Q: What does r2SCAN with hybrid band edges give for Ti0.9Sc0.1O1.95 on GaAs (remark: a learned potential made the glass; this method failed its lab check)?
A: The valence band offset (barrier for holes) is 2.881 eV.

Q: What does r2SCAN with HSE06 band edges give for HfO2 with a CoY metal gate (remark: a learned potential made the glass; doubtful)?
A: The hole Schottky barrier is 4.48 eV.